intermetallic Ti5Ru4Au (space group P4/mmm)
functional: r2SCAN meta-GGA
average Bader volume of Ti: 9.4 Å3
average Bader volume of Ru: 19.9 Å3
average Bader volume of Au: 22.8 Å3

intermetallic LuFe6Sn6 (space group P6/mmm)
functional: r2SCAN meta-GGA
average Bader volume of Lu: 15.1 Å3
average Bader volume of Fe: 13.5 Å3
average Bader volume of Sn: 21.5 Å3

tantalum phosphide (Ta2P5) (space group Pnma)
functional: r2SCAN meta-GGA
average Bader volume of Ta: 12.7 Å3
average Bader volume of P: 17.2 Å3

intermetallic Mg4In3Bi (space group Pmma)
functional: r2SCAN meta-GGA
average Bader volume of Mg: 8.7 Å3
average Bader volume of In: 37.9 Å3
average Bader volume of Bi: 42.7 Å3

intermetallic NbPdAu (space group I4mm)
functional: r2SCAN meta-GGA
average Bader volume of Nb: 14.1 Å3
average Bader volume of Pd: 16.7 Å3
average Bader volume of Au: 18.8 Å3

Sb(SeO3)F (space group P21/m)
functional: r2SCAN+rVV10
average Bader volume of Sb: 18.4 Å3
average Bader volume of Se: 17.4 Å3
average Bader volume of O: 15.4 Å3
average Bader volume of F: 15.0 Å3

intermetallic IrPd2Sn4 (space group R-3m)
functional: r2SCAN meta-GGA
average Bader volume of Ir: 22.6 Å3
average Bader volume of Pd: 20.2 Å3
average Bader volume of Sn: 20.9 Å3

vanadium iron boride (V2FeB2) (space group P4/mbm)
functional: r2SCAN meta-GGA
average Bader volume of V: 8.6 Å3
average Bader volume of Fe: 11.1 Å3
average Bader volume of B: 9.3 Å3

barium holmium oxide (Ba3Ho4O9) (space group R32)
functional: r2SCAN meta-GGA
average Bader volume of Ba: 25.3 Å3
average Bader volume of Ho: 13.4 Å3
average Bader volume of O: 15.4 Å3

Y3CBi (space group Pm-3m)
functional: r2SCAN meta-GGA
average Bader volume of Y: 17.5 Å3
average Bader volume of C: 19.8 Å3
average Bader volume of Bi: 46.5 Å3

intermetallic Sr5Pd2Ag (space group I4/mcm)
functional: r2SCAN meta-GGA
average Bader volume of Sr: 25.1 Å3
average Bader volume of Pd: 39.7 Å3
average Bader volume of Ag: 57.4 Å3

KMgInP2 (space group C2/m)
functional: r2SCAN+rVV10
average Bader volume of K: 23.9 Å3
average Bader volume of Mg: 6.3 Å3
average Bader volume of In: 23.2 Å3
average Bader volume of P: 40.0 Å3

sodium gallium aluminum oxide (Na2GaAlO4) (space group I-4)
functional: r2SCAN meta-GGA
average Bader volume of Na: 8.7 Å3
average Bader volume of Ga: 8.9 Å3
average Bader volume of Al: 3.6 Å3
average Bader volume of O: 17.5 Å3

SrPd2SnSb (space group P4/nmm)
functional: r2SCAN meta-GGA
average Bader volume of Sr: 19.4 Å3
average Bader volume of Pd: 23.0 Å3
average Bader volume of Sn: 24.0 Å3
average Bader volume of Sb: 26.3 Å3

bismuth indium aluminum selenide (BiInAl2Se6) (space group C2/c)
functional: r2SCAN+rVV10
average Bader volume of Bi: 23.5 Å3
average Bader volume of In: 17.2 Å3
average Bader volume of Al: 6.5 Å3
average Bader volume of Se: 34.9 Å3

CsRb2Sb2Br9 (space group P-3m1)
functional: r2SCAN+rVV10
average Bader volume of Cs: 40.4 Å3
average Bader volume of Rb: 31.8 Å3
average Bader volume of Sb: 19.8 Å3
average Bader volume of Br: 39.9 Å3

intermetallic CoPt4 (space group I4/m)
functional: r2SCAN meta-GGA
average Bader volume of Co: 9.9 Å3
average Bader volume of Pt: 15.9 Å3

C8H4N2S2 (space group P21/c)
functional: r2SCAN+rVV10
average Bader volume of C: 9.6 Å3
average Bader volume of H: 6.0 Å3
average Bader volume of N: 16.2 Å3
average Bader volume of S: 24.2 Å3

Rb2GaBS4 (space group Fddd)
functional: r2SCAN+rVV10
average Bader volume of Rb: 28.3 Å3
average Bader volume of Ga: 12.7 Å3
average Bader volume of B: 4.1 Å3
average Bader volume of S: 33.1 Å3

Ca4CuIn3 (space group P4/mmm)
functional: r2SCAN meta-GGA
average Bader volume of Ca: 15.4 Å3
average Bader volume of Cu: 32.0 Å3
average Bader volume of In: 40.1 Å3

intermetallic Ca5Sn2Bi6 (space group Pbam)
functional: r2SCAN+rVV10
average Bader volume of Ca: 15.8 Å3
average Bader volume of Sn: 31.2 Å3
average Bader volume of Bi: 46.2 Å3

intermetallic Ba3Sr3Ag2Zn (space group Amm2)
functional: r2SCAN meta-GGA
average Bader volume of Ba: 36.3 Å3
average Bader volume of Sr: 29.9 Å3
average Bader volume of Ag: 55.5 Å3
average Bader volume of Zn: 52.6 Å3

Y2Rh5InGe2 (space group P4/mbm)
functional: r2SCAN meta-GGA
average Bader volume of Y: 14.3 Å3
average Bader volume of Rh: 19.6 Å3
average Bader volume of In: 17.9 Å3
average Bader volume of Ge: 13.5 Å3

thorium phosphide (ThP) (space group Fm-3m)
functional: r2SCAN meta-GGA
average Bader volume of Th: 22.8 Å3
average Bader volume of P: 27.8 Å3